DFT results

## CaLa2Au6 in P6/mmm
r2SCAN meta-GGA results
shear elastic modulus: 11.8 GPa
Young's modulus E: 33.7 GPa
ν: 0.43
density: 11.6 g/cm3
bulk modulus (K): 66.8 GPa
universal elastic anisotropy index: 4.2

## YZn2 in #74
r2SCAN meta-GGA results
shear elastic modulus: 46.4 GPa
Young's modulus E: 115 GPa
ν: 0.24
density: 6.17 g/cm3
bulk modulus (K): 72.2 GPa
universal elastic anisotropy index: 0.20